Calculated properties

Cd4SSeTe2 (space group P3m1) by r2SCAN → conventional cell volume 497.0 Å³, number of formula units Z 2, volume per atom 31.06 Å³